Computed values

1. As1 Cu1 Ge1 Te1 (No. 160): Boltzmann equation in r2SCAN+rVV10 r2SCAN+vdW average phonon linewidth-to-frequency ratio at 300 K 0.8 %